At the DFT-PBEsol level, cubic Zr2RuRh [Fm-3m] shows a lowest optical-branch frequency at the BZ center (negative for an imaginary mode) of 139.8 cm-1, a direction-averaged CLTE at 300 K of 8.287 ppm/K, a Grüneisen constant γ at 300 K of 1.978, an isobaric heat capacity Cp at T = 300 K of 99.12 J/(mol K) and a S_298.15 of 146.04 J/(mol K).